Calculated properties

Task: estimate the r²SCAN+SOC result for p-type carriers in tetragonal Cu$_2$WSe$_4$ (copper tungsten selenide) (#121) (remark: The undoped crystal's own electrons and holes change the coefficient by 10 μV/K or more up to 10¹⁸ per cm³ at 900 K, and the second set's often at heavier doping and lower temperature too. Those values hang on the gap, and on giving electrons and holes the same relaxation time. r2SCAN usually makes a gap too narrow. HSE06 gives these bands a gap of 1.89 eV).
Answer: thermoelectric power (TEP) at 300 K with doping of 1e+18 per cubic centimetre 588 μV/K, thermoelectric power (TEP) at 300 K with doping of 1e+19 per cubic centimetre 392 μV/K, thermoelectric power (TEP) at 300 K with doping of 1e+20 per cubic centimetre 212 μV/K and thermoelectric power (TEP) at 300 K with doping of 1e+21 per cubic centimetre 68 μV/K